Computed values

LaCoSb2 [P4/nmm]; r2SCAN; gain of a non-collinear order over the lowest collinear one: 0.0 meV per magnetic atom; gain of a non-collinear order with the crystal held: 0.0 meV per magnetic atom; gain of a non-coplanar order over the lowest flat or collinear one: 0.0 meV per magnetic atom; gain of the lowest order found, collinear or not, over the try's own: 0.0 meV per magnetic atom; net moment per magnetic atom with spins free to turn: 0.00 μB; magnetisation with spins free to turn: 0.00 T